* Ge3HfO8 [P2/m, No. 10]: PBEsol volume of the conventional unit cell 121.9 Å³, number of formula units Z 1
* Be10N2O7 [R3m, No. 160]: PBE volume of the conventional unit cell (hexagonal axes, 57 atoms) 400.1 Å³
* γ-Cu3Sn: LDA volume of the conventional unit cell (Z = 4) 214.6 Å³
* Pb3Zr5 [P63/mcm, No. 193]: MACE-MPA-0 (a learned potential that was trained on PBE), at its own relaxed structure and not DFT's volume of the conventional unit cell (16 atoms) 384.5 Å³
* Ag2Cu7In2Ni [Pmm2, No. 25]: LDA volume of the conventional unit cell 158.1 Å³, number of formula units Z 1
* BrCu3I2 [Imm2, No. 44]: r²SCAN volume of the conventional unit cell 308.5 Å³, number of atoms in the cell 12
* C2NbTa [Ama2, No. 40]: MACE-MPA-0 (machine-learned potential) volume of the conventional unit cell 375.5 Å³, number of atoms in the cell 32, volume per atom 11.73 Å³
* GeNiSm [P4/nmm, No. 129]: r²SCAN volume of the conventional unit cell 115.4 Å³, number of atoms in the cell 6, volume per atom 19.23 Å³
* Zr4N2O5 [I4cm]: MACE-MPA-0 (machine-learned potential) volume of the conventional unit cell 1086 Å³, number of atoms in the cell 88
* MgSe4W [P2/c, No. 13]: r²SCAN volume of the conventional unit cell (12 atoms) 284.7 Å³
* Cu3Ge2Pd4 [C2/m, No. 12]: r²SCAN volume of the conventional unit cell (Z = 2) 246.4 Å³
* P2Se6Sn3 [P-3, No. 147]: WC volume of the conventional unit cell 290.2 Å³, number of formula units Z 1
* Au2RuTe3 [Pca21, No. 29]: r²SCAN+rVV10 volume of the conventional unit cell (Z = 4) 533.5 Å³, volume per atom 22.23 Å³
* BaSr4O5 [C2/m]: r²SCAN+U volume of the conventional unit cell (20 atoms) 359.8 Å³
* Pt5Rh2 [C2/m, No. 12]: r²SCAN volume of the conventional unit cell 209.2 Å³, number of atoms in the cell 14, volume per atom 14.94 Å³
* Au2CoGaSc4 [R-3m, No. 166]: PBEsol volume of the conventional unit cell (hexagonal axes) 426.2 Å³, number of atoms in the cell 24